Calculated properties

RuMo (R-3m); DFT (r2SCAN); density of states within about 0.2 eV of the Fermi energy 0.969 states/eV per atom; avg. Fermi velocity v_F 5.882 10⁵ m/s; intraband plasma frequency ω_p (isotropic average) 8.761 eV; basal-plane Drude plasma energy ħω_p 9.323 eV; bare c-axis plasma frequency ω_p,c 7.513 eV; orientation-averaged ρλ product 4.704 10⁻¹⁶ Ω m²
Mg2RhAu (P4/mmm); PET-OMAD-S (machine-learned potential) (remark: doubtful: the cell and its end members may not have kept one structure); alloy formation enthalpy from the Pm-3m parent compounds MgRh and MgAu -36.55 meV/atom
Fe3(HPO4)2(OH)5·2H2O (P1); r2SCAN+U+rVV10; crystallographic density D_x 3.02 g cm⁻³; formation energy with respect to competing phases 21 meV/atom
Zr2FeCoSb2 (P-4m2), double counting: fixed, kelvin: 600; PBEsol+DMFT at 600 K with a fixed double counting; spectral weight on magnetic ions normalised to the total at the poorer edge of the DMFT energy gap, assigned 0 if there is no gap or a broad band sets it 0.0 %